Calculated properties

When monoclinic NiSnTe4 (#10) is calculated with r2SCAN+rVV10, the plasma frequency is 3.47 eV, the rms Fermi velocity is 5.77 ×10⁵ m/s, the resistivity times mean free path is 25.4 ×10⁻¹⁶ Ω m², the lowest plasma frequency is 2.67 eV, the highest plasma frequency is 4.35 eV and the resistivity times mean free path along best axis is 17.9 ×10⁻¹⁶ Ω m².

When tetragonal CuCoAlSe4 (#91) is calculated with r2SCAN meta-GGA, the plasma frequency is 1.79 eV, the rms Fermi velocity is 2.05 ×10⁵ m/s, the resistivity times mean free path is 33.0 ×10⁻¹⁶ Ω m², the lowest plasma frequency is 1.64 eV, the highest plasma frequency is 1.86 eV and the resistivity times mean free path along best axis is 31.7 ×10⁻¹⁶ Ω m².

We ran r2SCAN meta-GGA on cubic TmS (thulium monosulfide) (#225) and found that its plasma frequency is 7.33 eV, its rms Fermi velocity is 9.85 ×10⁵ m/s and its resistivity times mean free path is 9.54 ×10⁻¹⁶ Ω m².

We ran r2SCAN meta-GGA on tetragonal TbCo2Si2 (#139) and found that its plasma frequency is 4.07 eV, its rms Fermi velocity is 4.62 ×10⁵ m/s, its resistivity times mean free path is 14.9 ×10⁻¹⁶ Ω m², its lowest plasma frequency is 3.46 eV, its highest plasma frequency is 5.08 eV and its resistivity times mean free path along best axis is 10.9 ×10⁻¹⁶ Ω m².

When orthorhombic NbNiPd2 (#59) is calculated with r2SCAN meta-GGA, the plasma frequency is 3.70 eV, the rms Fermi velocity is 3.68 ×10⁵ m/s, the resistivity times mean free path is 14.8 ×10⁻¹⁶ Ω m², the lowest plasma frequency is 3.12 eV, the highest plasma frequency is 3.99 eV and the resistivity times mean free path along best axis is 11.7 ×10⁻¹⁶ Ω m².

We ran r2SCAN meta-GGA on hexagonal Co3Ni3Pt (#176) and found that its plasma frequency is 5.21 eV, its rms Fermi velocity is 3.67 ×10⁵ m/s, its resistivity times mean free path is 10.5 ×10⁻¹⁶ Ω m², its lowest plasma frequency is 5.10 eV, its highest plasma frequency is 5.42 eV and its resistivity times mean free path along best axis is 8.24 ×10⁻¹⁶ Ω m².

When tetragonal Sr2RuCu3Ge4 (#115) is calculated with r2SCAN meta-GGA, the plasma frequency is 4.13 eV, the rms Fermi velocity is 5.33 ×10⁵ m/s, the resistivity times mean free path is 17.1 ×10⁻¹⁶ Ω m², the lowest plasma frequency is 1.59 eV, the highest plasma frequency is 4.93 eV and the resistivity times mean free path along best axis is 12.1 ×10⁻¹⁶ Ω m².

We ran r2SCAN meta-GGA on rhombohedral Rh3Cu5 (#166) and found that its plasma frequency is 5.21 eV, its rms Fermi velocity is 3.96 ×10⁵ m/s, its resistivity times mean free path is 7.87 ×10⁻¹⁶ Ω m², its lowest plasma frequency is 4.82 eV, its highest plasma frequency is 5.39 eV and its resistivity times mean free path along best axis is 7.70 ×10⁻¹⁶ Ω m².

We ran r2SCAN meta-GGA on Hf2Ta3Ir (P63/mmc) and found that its plasma frequency is 3.38 eV, its rms Fermi velocity is 3.90 ×10⁵ m/s, its resistivity times mean free path is 17.7 ×10⁻¹⁶ Ω m², its lowest plasma frequency is 3.33 eV, its highest plasma frequency is 3.48 eV and its resistivity times mean free path along best axis is 15.9 ×10⁻¹⁶ Ω m².

We ran r2SCAN meta-GGA on cubic HfCo4Zn (#216) and found that its plasma frequency is 3.86 eV, its rms Fermi velocity is 2.54 ×10⁵ m/s, its resistivity times mean free path is 9.56 ×10⁻¹⁶ Ω m² and its spin polarisation of current is 12 %.

We ran r2SCAN meta-GGA on ScRh2Sn (I4/mmm) and found that its plasma frequency is 4.80 eV, its rms Fermi velocity is 7.00 ×10⁵ m/s, its resistivity times mean free path is 15.2 ×10⁻¹⁶ Ω m², its lowest plasma frequency is 2.57 eV, its highest plasma frequency is 7.48 eV and its resistivity times mean free path along best axis is 6.50 ×10⁻¹⁶ Ω m².

When monoclinic Eu2Zn2As3 (#12) is calculated with r2SCAN meta-GGA, the plasma frequency is 0.94 eV, the rms Fermi velocity is 2.41 ×10⁵ m/s, the resistivity times mean free path is 144 ×10⁻¹⁶ Ω m², the lowest plasma frequency is 0.62 eV, the highest plasma frequency is 1.24 eV and the resistivity times mean free path along best axis is 84.7 ×10⁻¹⁶ Ω m².

When monoclinic Ag2ICl6 (#15) is calculated with r2SCAN+rVV10, the plasma frequency is 1.85 eV, the rms Fermi velocity is 3.24 ×10⁵ m/s, the resistivity times mean free path is 48.0 ×10⁻¹⁶ Ω m², the lowest plasma frequency is 0.13 eV, the highest plasma frequency is 3.19 eV and the resistivity times mean free path along best axis is 16.1 ×10⁻¹⁶ Ω m².

When tetragonal LaRhIrGa2 (#119) is calculated with r2SCAN meta-GGA, the plasma frequency is 4.39 eV, the rms Fermi velocity is 5.69 ×10⁵ m/s, the resistivity times mean free path is 15.7 ×10⁻¹⁶ Ω m², the lowest plasma frequency is 3.43 eV, the highest plasma frequency is 5.85 eV and the resistivity times mean free path along best axis is 9.38 ×10⁻¹⁶ Ω m².

When cubic RuIrGaSi (#216) is calculated with r2SCAN meta-GGA, the plasma frequency is 4.34 eV, the rms Fermi velocity is 8.66 ×10⁵ m/s and the resistivity times mean free path is 25.3 ×10⁻¹⁶ Ω m².

When rhombohedral LaAg8Se6 (#148) is calculated with r2SCAN meta-GGA, the plasma frequency is 1.63 eV, the rms Fermi velocity is 2.27 ×10⁵ m/s, the resistivity times mean free path is 44.2 ×10⁻¹⁶ Ω m², the lowest plasma frequency is 1.62 eV, the highest plasma frequency is 1.63 eV and the resistivity times mean free path along best axis is 43.7 ×10⁻¹⁶ Ω m².

When CaSc(BO3)2 (R-3) is calculated with r2SCAN meta-GGA, the plasma frequency is 1.17 eV, the rms Fermi velocity is 1.12 ×10⁵ m/s, the resistivity times mean free path is 43.7 ×10⁻¹⁶ Ω m², the lowest plasma frequency is 0.50 eV, the highest plasma frequency is 1.39 eV and the resistivity times mean free path along best axis is 31.7 ×10⁻¹⁶ Ω m².

We ran r2SCAN meta-GGA on rhombohedral Ba4Ag2In (#166) and found that its plasma frequency is 2.41 eV, its rms Fermi velocity is 3.80 ×10⁵ m/s, its resistivity times mean free path is 33.2 ×10⁻¹⁶ Ω m², its lowest plasma frequency is 2.39 eV, its highest plasma frequency is 2.45 eV and its resistivity times mean free path along best axis is 33.0 ×10⁻¹⁶ Ω m².

When ThAu2Ge2 (I4/mmm) is calculated with r2SCAN meta-GGA, the plasma frequency is 3.95 eV, the rms Fermi velocity is 6.25 ×10⁵ m/s, the resistivity times mean free path is 20.7 ×10⁻¹⁶ Ω m², the lowest plasma frequency is 3.46 eV, the highest plasma frequency is 4.17 eV and the resistivity times mean free path along best axis is 18.5 ×10⁻¹⁶ Ω m².

When hexagonal YMn3B2 (#191) is calculated with r2SCAN meta-GGA, the plasma frequency is 3.70 eV, the rms Fermi velocity is 3.28 ×10⁵ m/s, the resistivity times mean free path is 14.4 ×10⁻¹⁶ Ω m², the lowest plasma frequency is 2.65 eV, the highest plasma frequency is 5.20 eV and the resistivity times mean free path along best axis is 8.68 ×10⁻¹⁶ Ω m².

We ran r2SCAN meta-GGA on hexagonal Sc4MgSnC2 (#187) and found that its plasma frequency is 3.19 eV, its rms Fermi velocity is 4.66 ×10⁵ m/s, its resistivity times mean free path is 29.8 ×10⁻¹⁶ Ω m², its lowest plasma frequency is 0.48 eV, its highest plasma frequency is 3.89 eV and its resistivity times mean free path along best axis is 20.1 ×10⁻¹⁶ Ω m².

When tetragonal Cu2Ag5 (#139) is calculated with r2SCAN meta-GGA, the plasma frequency is 8.50 eV, the rms Fermi velocity is 12.7 ×10⁵ m/s, the resistivity times mean free path is 8.87 ×10⁻¹⁶ Ω m², the lowest plasma frequency is 8.35 eV, the highest plasma frequency is 8.58 eV and the resistivity times mean free path along best axis is 8.51 ×10⁻¹⁶ Ω m².

When YHfAs2 (R-3m) is calculated with r2SCAN meta-GGA, the plasma frequency is 4.90 eV, the rms Fermi velocity is 7.25 ×10⁵ m/s, the resistivity times mean free path is 15.6 ×10⁻¹⁶ Ω m², the lowest plasma frequency is 4.77 eV, the highest plasma frequency is 4.96 eV and the resistivity times mean free path along best axis is 15.3 ×10⁻¹⁶ Ω m².

When tetragonal AgInAlSe4 (#82) is calculated with r2SCAN+rVV10, the plasma frequency is 1.91 eV, the rms Fermi velocity is 1.98 ×10⁵ m/s, the resistivity times mean free path is 29.1 ×10⁻¹⁶ Ω m², the lowest plasma frequency is 1.88 eV, the highest plasma frequency is 1.98 eV and the resistivity times mean free path along best axis is 27.0 ×10⁻¹⁶ Ω m².